[r2SCAN+U] double perovskite Ca₂NiWO₆, (001)-oriented surface, on: cation: E_ads(CO) on a metal or metalloid ion = -0.42 eV